Simulation summary

Q: What does r²SCAN+U give for Ba2NiTeO6 (P-3m1)?
A: The maximum local moment m_max is 1.65 μB, the magnetisation μ_0M is 0.15 T and the energy of the lowest non-ferromagnetic order relative to the ferromagnetic state is 0.0 meV per magnetic atom.

Experimentally, SrF2 (Fm-3m) has a Poisson's ratio of 0.29 (cubic, 293 K, polycrystal average from single-crystal data), a longitudinal speed of sound of 5.435 km/s (fluorite), a transverse speed of sound of 2.845 km/s (300 K, Hill average of single-crystal elastic constants) and a Debye temperature of 378 K (cubic, single crystal).
Task: estimate the optB88-vdW result for cubic SrF2.
Answer: ν_H 0.298, longitudinal wave speed c_L in a polycrystal 5.302 km s⁻¹, transverse wave speed c_T in a polycrystalline solid 2.846 km s⁻¹ and elastic-constant Debye temperature T_D 371.4 K

Task: estimate the r²SCAN result for Ga3CuIr2Th3 (P-62m, #189).
Answer: density 12.17 g/cm³, energy above the lowest-energy combination of other phases 1 meV per atom, energy of cohesion 5.77 eV per atom and density of states at the Fermi level 0.28 per eV per atom

Task: estimate the a learned potential, at 300 K with vibrations, on a structure that the potential relaxed and DFT didn't result for FeNaB4 (Pbam, #55).
Answer: mean atomic volume at T = 300 K from a machine-learned force field with lattice vibrations 9.01 Å^3/atom